Computed values

1. cubic Li<sub>2</sub>RhIn (F-43m, No. 216): r²SCAN unit-cell volume 245.8 Å³, number of atoms in the cell 16